r²SCAN predicts that Hf6TiC7 (R-3m) has a unit cell volume (hexagonal axes) of 509.5 Å³, a number of atoms in the cell of 42 and a volume per atom of 12.13 Å³.

revPBE+D3 predicts that Cs2AgBiBr6 (Fm-3m) has a unit cell volume (Z = 4) of 1467 Å³.

r²SCAN gives AlAsO4 (C2) a unit cell volume of 708.6 Å³ and a number of atoms in the cell of 48.

r²SCAN+rVV10 gives dipotassium sulfate (P-3m1) a unit cell volume of 217.3 Å³ and a number of formula units Z of 2.

r²SCAN+rVV10 gives ScRhP (Pnma) a unit cell volume (12 atoms) of 179.6 Å³.

PBE predicts that Sr3NbZr2O9 (P4/mmm) has a unit cell volume (Z = 1) of 212.6 Å³.

optB88-vdW gives C15 yttrium dialuminide a unit cell volume of 486.3 Å³ and a number of formula units Z of 8.

PBE+U predicts that Na2NiSiO4 (Pc) has a unit cell volume (16 atoms) of 208.2 Å³ and a volume per atom of 13.01 Å³.

SevenNet-l3i5 (machine-learned potential) gives MgLaNiAl (Cmc21) a unit cell volume of 330.6 Å³ and a number of formula units Z of 4.

r²SCAN+rVV10 predicts that Na2LiGdI6 (C2) has a unit cell volume of 726.8 Å³ and a number of atoms in the cell of 20.

vdW-DF-cx gives rhenium monosilicide (P213) a unit cell volume (8 atoms) of 108.6 Å³.

r²SCAN gives Mg2Cd2HgTeSe4 (C2) a unit cell volume of 583.9 Å³, a number of formula units Z of 2 and a volume per atom of 29.20 Å³.

r²SCAN+rVV10 predicts that sulfurous oxychloride (P21/c) has a unit cell volume (16 atoms) of 366.2 Å³ and a volume per atom of 22.89 Å³.

r²SCAN gives MnNi4Ga3 (R-3m) a unit cell volume (hexagonal axes, 24 atoms) of 287.5 Å³.

HSE06 predicts that Sr2Cu3O5 (Cmmm) has a unit cell volume of 264.3 Å³, a number of formula units Z of 2 and a volume per atom of 13.22 Å³.

r²SCANh predicts that hexagonal antiperovskite Ba3BiN has a unit cell volume of 343.2 Å³, a number of formula units Z of 2 and a volume per atom of 34.32 Å³.

r²SCAN+U+rVV10 predicts that CuMn2Cl6 (C2/m) has a unit cell volume (Z = 2) of 399.1 Å³.

HSEsol gives Pb3Mg2O8 (C2/m) a unit cell volume (Z = 2) of 343.5 Å³.

r²SCAN predicts that Sn4AsI5 (C2/m) has a unit cell volume of 761.0 Å³, a number of formula units Z of 2 and a volume per atom of 38.05 Å³.

r²SCAN gives magnesium metagermanate (Cm) a unit cell volume (Z = 4) of 214.6 Å³.

PBE+U predicts that Ca3Mn2TiO8 (P1) has a unit cell volume of 346.9 Å³ and a number of atoms in the cell of 28.

PBEsol predicts that hexagonal delafossite ScCuO2 has a unit cell volume (8 atoms) of 100.2 Å³.

LDA predicts that ZnSe (R3m) has a unit cell volume (hexagonal axes, 30 atoms) of 654.7 Å³ and a volume per atom of 21.82 Å³.

r²SCANh predicts that Ca3BN3 (P4/mmm) has a unit cell volume of 101.9 Å³, a number of atoms in the cell of 7 and a volume per atom of 14.56 Å³.